Calculated properties

At the GLLB-SC level, tetragonal Al2MoO6 (P42/mnm, No. 136) shows a calculated Eg,dir − Eg (GLLB-SC) of 0.00 eV.